Calculations on MoWNi4Si6 in Pm with DFT (r2SCAN) yield a mean Mo–neighbor distance (10 nearest neighbors) of 2.614 Å and a mean W–neighbor distance (10 nearest neighbors) of 2.618 Å.